Simulation summary

DFT (PBEsol) predicts that Cu2InGaS4 [I-4] has a formation energy from the elements of -0.57 eV/atom.
r²SCAN+rVV10 gives CsAs$_{2}$Te [P2$_{1}$/m] a formation energy from the elements of -0.57 eV/atom.
r²SCAN+U gives Cu$_{3}$NiO$_{6}$H$_{6}$Br$_{2}$ [R$\bar{3}$m] a formation energy from the elements of -0.96 eV/atom.
DFT (r2SCAN) gives AlPtCa [Pnma] a formation energy from the elements of -1.04 eV/atom.
r²SCAN+D4 predicts that Zr$_{4}$N$_{4}$SCl$_{2}$ [R$\bar{3}$m] has a formation energy from the elements of -2.12 eV/atom.
DFT (r2SCAN) gives V$_{3}$SiB$_{4}$ [Pmmm] a formation energy from the elements of -0.68 eV/atom.
r²SCAN+U+rVV10 predicts that FeTeBr$_{7}$ [P1] has a formation energy from the elements of -0.49 eV/atom.
DFT (r2SCAN) predicts that θ-Al$_{2}$Cu has a formation energy from the elements of -0.16 eV/atom. When Al2Cu (I4/mcm) is measured, the formation enthalpy is -40.2 kJ/mol, or -0.139 eV/atom (θ).
DFT (PBEsol) gives CdIrCa$_{2}$C [P4/mmm] a formation energy from the elements of -0.30 eV/atom.
r²SCAN+U predicts that ZnCuAgF$_{6}$ [C2/c] has a formation energy from the elements of -1.91 eV/atom.
r²SCAN+rVV10 predicts that FrH2Cl3 [C2/c] has a formation energy from the elements of -1.23 eV/atom.
DFT (r2SCAN) gives SnFe$_{3}$Mg$_{3}$Ge$_{2}$ [Pmmn] a formation energy from the elements of -0.10 eV/atom.
r²SCAN+rVV10 gives SnIn$_{3}$Ag$_{2}$Zr$_{2}$ [Fmmm] a formation energy from the elements of -0.34 eV/atom.
r²SCAN+rVV10 gives BaTe$_{3}$S$_{6}$ [Cmc2$_{1}$] a formation energy from the elements of -0.48 eV/atom.
DFT-LDA predicts that Sc$_{4}$Si$_{3}$ [I$\bar{4}$3d] (remark: doubtful: it includes the strain energy of another functional's geometry) has a formation energy from the elements of -0.77 eV/atom.
DFT (r2SCAN) predicts that LaPd2Au10 [Fmmm] has a formation energy from the elements of -0.30 eV/atom.